Computed values

Formula	Space group	Theory	Result
CsRbK2Ca4Sb4	I4mm, no. 107	vdW-DF2	volume of the unit cell 1027 Å³; number of atoms in the cell 24; volume per atom 42.79 Å³
TiMoC	P3m1, no. 156	PBEsol	volume of the unit cell 36.92 Å³; number of atoms in the cell 3; volume per atom 12.31 Å³
ScZr7	Immm, no. 71	r2SCAN	volume of the unit cell (16 atoms) 376.3 Å³
AgCu2Sn	P-6m2, no. 187	r2SCAN+D3(BJ)-ATM	volume of the unit cell 70.04 Å³; number of atoms in the cell 4; volume per atom 17.51 Å³
Lu6Y4Te15	R-3c, no. 167	r2SCAN+D4	volume of the unit cell (hexagonal axes) 5136 Å³; number of atoms in the cell 150
TlPO4	Cmcm	r2SCAN+rVV10	volume of the unit cell 308.9 Å³; number of atoms in the cell 24
Hf2B2N	P-6m2, no. 187	r2SCAN	volume of the unit cell 53.80 Å³; number of formula units Z 1
IrRh2Pt	I4/mmm	MACE-MPA-0 (machine-learned potential)	volume of the unit cell (Z = 2) 115.7 Å³; volume per atom 14.46 Å³
Y6SnGeC2	Fm-3m, no. 225	optB88-vdW	volume of the unit cell 917.8 Å³; number of formula units Z 4; volume per atom 22.95 Å³
Tl3ClBr2	P-6m2, no. 187	PBE	volume of the unit cell 223.6 Å³; number of formula units Z 1
Sr4CaTe5	I4/mmm, no. 139	PBEsol	volume of the unit cell 702.6 Å³; number of formula units Z 2
VSe5	P-1, no. 2	r2SCAN+rVV10	volume of the unit cell (24 atoms) 595.7 Å³
Au2ZnSiTe4	I-42m, no. 121	PBE0	volume of the unit cell (Z = 2) 469.6 Å³
Cd3HgSeTe3	Cm, no. 8	Stillinger-Weber (force field)	volume of the unit cell 517.6 Å³; number of formula units Z 2
Y4SnGeSe2	P2/m, no. 10	AM05	volume of the unit cell 202.2 Å³; number of atoms in the cell 8
Na3Ce2Th	P-3m1, no. 164	r2SCAN	volume of the unit cell (6 atoms) 206.3 Å³